Calculated properties

CuCsIBr6 [P1, #1]
functional: r²SCAN+rVV10
magnitude of CQ(Cu): 61.2 MHz
highest NQR transition frequency for Cu: 31.5 MHz
electric field gradient Vzz at I: -150 ×10²¹ V/m²
I-site field-gradient asymmetry parameter: 0.19
magnitude of CQ(I): 2491 MHz
highest NQR transition frequency for I: 742 MHz

Mn3HfP2 [C2/m, #12]
functional: r²SCAN
shortest Mn–P bond length: 2.21 Å
shortest Hf–P bond length: 2.71 Å

NaBa3TaO6 [R-3c], Na vacancy
functional: r²SCAN with HSE06 band edges
remark: further charges may be stable
E_ZPL (electron capture, initial charge 0): 3.98 eV
lattice relaxation energy for electron capture by the 0 charge state: 1.20 eV
average phonon energy for electron capture in charge state 0: 47 meV
S (Huang–Rhys, lower bound) for e⁻ capture at q = 0: 25.7
classical nonradiative multiphonon (NMP) barrier for electron capture in charge state 0: 1.62 eV
PL band maximum ħω_max for radiative capture of a CBM electron in charge state 0: 2.79 eV

orthorhombic BiGaO3 (001) deposited on cubic Si (110)
functional: r²SCAN+rVV10
work per unit area to separate the interface into two free surfaces: 1.64 J m⁻²
shortest interatomic distance across the interface: 1.69 Å
interface dipole (ID): -0.182 eV

stannite CdCu2GeS4
functional: r²SCAN
orientationally averaged static dielectric constant ε(0): 10.9
mean energy ⟨ħω⟩ of the polar phonon modes: 31 meV
mean energy of the phonon modes ⟨Eph⟩: 25 meV

ordered Mg0.5Hg0.5Se [R3m, #160]
functional: r²SCAN+rVV10
conduction-band density-of-states effective mass: 0.084 mₑ
300 K effective density of conduction-band states NC: 6.1e+17 per cm³
energy separation between the two lowest conduction bands: 2.53 eV
hole effective mass: 0.68 mₑ
hole density-of-states effective mass: 1.7 mₑ
valence band effective density of states Nv at room temperature: 5.4e+19 per cm³

TiHfScC2 [P-3m1, #164]
functional: r²SCAN
calculated electronic band gap: 0.0 eV

Be2NaF5 [C2, #5]
functional: r²SCAN
CBM effective mass: 0.67 mₑ

tetragonal CuAlS2 (110) covered by cubic GaP (110)
functional: r²SCAN+rVV10 with HSE06 band edges
hole barrier from GaP into CuAlS2: 0.656 eV
electron barrier from CuAlS2 into GaP: -0.267 eV

AlGa2Ca8(100) surface [C2/m, #12], Ca-terminated, with Al beneath and, on the other side, Ca-terminated, with Ca and Ga beneath
functional: r²SCAN
avg. surface energy γs: 0.64 J m⁻²
half the trace of the mean surface stress tensor (tensile positive): 0.7 N/m

NbTa2Zr [P4/mmm, #123]
functional: r²SCAN
mean Bader charge on zirconium atoms: 0.91 e
mean Bader charge on tantalum atoms: -0.47 e
mean Bader charge on niobium atoms: 0.03 e

RhNi5Cr2 [Immm, #71]
functional: r²SCAN
optical absorption per unit volume of a small spherical particle in water between 400 and 700 nm: 14 μm²/μm³
optical absorption per unit volume of a small spherical particle in water between 700 and 1350 nm: 3.7 μm²/μm³

AgKF6 [R-3m, #166]
functional: GGA-PBEsol
C13: 8.40 GPa
C33: 42.06 GPa
C44: 4.74 GPa
Poisson's ratio νH in the Hill approximation: 0.329
isotropic aggregate VP: 2.714 km/s
speed of sound (shear waves, polycrystal): 1.369 km/s

ZrGeSb [P4/nmm, #129], +1% uniaxial strain parallel to [001]
functional: r²SCAN
average Poisson strain: -0.213 %

IrMnZrGe [F-43m, #216]
functional: DFT-LDA
G_VRH: 78.04 GPa
Young's modulus (Voigt–Reuss–Hill average): 210.4 GPa
C11: 357.3 GPa
C12: 167.6 GPa
C44: 68.47 GPa

USr2NaF8 [I4/mmm, #139]
functional: r²SCAN+U
remark: the magnetic order is undecided
magnetic moment per atom: 0.2 Bohr magnetons per atom

BaLa2Ta2N6 [I4/mmm]
functional: r²SCAN
imaginary dielectric function ε2 (interband only) at 0.5 eV: 0.14
imaginary dielectric function ε2 (interband only) at 0.75 eV: 0.13
imaginary dielectric function ε2 (interband only) at 1 eV: 0.19
imaginary dielectric function ε2 (interband only) at 1.25 eV: 3.1
imaginary dielectric function ε2 (interband only) at 1.5 eV: 4.0
imaginary dielectric function ε2 (interband only) at 2 eV: 2.7

Au3Cu2Pd4 [C2/m, #12]
functional: r²SCAN
Re εr at 633 nm wavelength: -9.3
Im(ε) at 633 nm: 17

RuZr3(021) surface [Cmcm, #63]
functional: r²SCAN
surface energy σ: 1.8 J m⁻²

NpIn2HgBr6 [R3, #146]
functional: r²SCAN+rVV10
shortest Np–Br bond length: 2.76 Å
shortest In–Br bond length: 3.17 Å
shortest Hg–In bond length: 3.33 Å

Cu3Mg [I4/mmm, #139]
functional: r²SCAN
bare conduction-electron plasma energy Ep: 8.63 eV
minimum Drude plasma frequency over polarization directions: 8.51 eV
energy of the lowest plasmon mode: 10.22 eV
plasmonic quality factor −ε1/ε2 at 633 nm: 4.0
absorptance averaged over the solar spectrum in the opaque limit: 19 %
luminous transmittance of a 10 nm thick film: 54 %

MgRuCuSn [F-43m]
functional: rev-vdW-DF2
lowest zone-centre optic mode frequency (negative when imaginary): 114.2 cm-1

C18H5F5 [P-1]
functional: r²SCAN+rVV10
hull distance: 515 meV/atom
cohesion energy: 5.62 eV per atom
crystallographic density Dx: 1.62 g/cm³

2H-NbSe2
functional: r²SCAN+rVV10
magnetization: 0.15 T
spin polarization ratio at the Fermi level: -62 %

SnCaO3 [C2/m, #12]
functional: AK13
calculated electronic band gap: 3.8 eV
lab value: SnCaO3 (orthorhombic perovskite): band gap 4.4 eV

NaBiMoO8S [I-4, #82]
functional: HSE
calculated electronic band gap: 4.5 eV

HgCuNa2Cl6 [P1, #1]
functional: r²SCAN+rVV10
hole effective mass at 21° from the b axis: 5.2 mₑ
hole effective mass at 17 degrees from the direction perpendicular to the bc plane: 13 mₑ
hole effective mass mh* at 21° to the [01−1] axis: 16 mₑ

TaNb2Pd8 [C2/m]
functional: r²SCAN
plasma frequency: 2.88 eV
RMS Fermi velocity: 2.65 ×10⁵ m/s
product of resistivity and mean free path: 17.5 ×10⁻¹⁶ Ω m²
minimum unscreened plasma frequency: 2.32 eV
largest principal value of ωp: 3.38 eV
ρ0λ along the best axis: 12.0 ×10⁻¹⁶ Ω m²

C8H12Cl2N6O4 [C2/c, #15]
functional: r²SCAN+rVV10
hull distance: 182 meV/atom
cohesion energy: 4.58 eV per atom
crystallographic density Dx: 1.88 g/cm³

antifluorite Rb2Te [Fm-3m, #225]
functional: r²SCAN+rVV10
calculated spin-orbit-corrected direct band-gap energy: 2.25 eV

Be2CdZn3Te6 [P3m1]
functional: r²SCAN+D4
CBM effective mass: 0.15 mₑ

Hf4C2GeZn [P-6m2, #187]
functional: HSE
density of electronic states g(E) within roughly 0.2 eV on either side of the Fermi level: 0.297 states/eV per atom